[DFT-PBEsol] tetragonal TiCo2Al in P4/mmm, #123 (remark: another spin order may be lower): total magnetic moment = 0.63 μB per formula unit